Computed values

r²SCAN+rVV10 run on rock-salt cesium bromide finished: crystallographic density Dx = 3.75 g/cc, decomposition energy ΔEd (compound minus competing phases) = 42 meV atom⁻¹, cohesion energy = 3.15 eV/atom; vs experiment: CsBr (CsCl type, Pm-3m): density 4.4 g/cm³; CsBr (Pm-3m): cohesive energy 3.05 eV per atom (from formation heats)
r²SCAN run on CaPdAl [Cmcm] finished: crystallographic density Dx = 4.66 g/cc, decomposition energy ΔEd (compound minus competing phases) = 21 meV atom⁻¹, cohesion energy = 3.99 eV/atom, DOS(EF) = 0.42 per eV per atom